Simulation summary

## C₁₂H₉BrClN₃O₃ (space group Cc)
r²SCAN+rVV10 results
volume of the conventional unit cell: 1238 Å³
number of atoms in the cell: 116

## Ni2In-type Cu₂In
DFT (PBEsol) results
unit cell volume: 88.02 Å³
number of atoms in the cell: 6